Calculated properties

orthorhombic Mn2B; DFT-r2SCAN; −ΔE_rxn for N2 uptake: 3.64 eV per molecule; N2 uptake by weight in the first reaction step: 11.6 %